GaCoMn (space group No. 107), double counting: fixed, kelvin: 600 by r²SCAN+DMFT at 600 K with a fixed double counting, paramagnetic -> E_g (DMFT, paramagnetic) 0.0 eV, maximum persistent local magnetic moment along one axis in the paramagnetic state (DMFT) 3.16 μ_B, largest instantaneous local magnetic moment along one axis from DMFT 3.41 μ_B
FePd3Al4 (space group Im-3m), double counting: fixed, bands: r2scan, kelvin: 600 by r²SCAN+DMFT at 600 K with a fixed double counting, paramagnetic -> E_g (DMFT, paramagnetic) 0.0 eV, maximum persistent local magnetic moment along one axis in the paramagnetic state (DMFT) 0.90 μ_B
BaSrCrRuO6 (space group P63mc), double counting: following, kelvin: 600 by PBEsol+DMFT at 600 K, paramagnetic -> E_g (DMFT, paramagnetic) 0.8 eV, maximum persistent local magnetic moment along one axis in the paramagnetic state (DMFT) 2.80 μ_B, largest instantaneous local magnetic moment along one axis from DMFT 2.98 μ_B
ZnTi₂N (space group No. 194), double counting: following, bands: r2scan, kelvin: 600 by r²SCAN+DMFT at 600 K, paramagnetic -> E_g (DMFT, paramagnetic) 0.0 eV, m*/m_band (DMFT) 1.14, DMFT Sommerfeld coefficient per mole of formula units 4.5 mJ/(mol K²), long-lived local magnetic moment (DMFT) 0.07 μ_B, DMFT instantaneous local magnetic moment 1.542 μ_B